Computed values

GGA-PBEsol predicts that SrIrCuZn (R3m) (-1% uniaxial strain along [1-100]) (remark: without LO-TO splitting) has a highest-frequency Γ mode without LO–TO splitting of 253 cm⁻¹.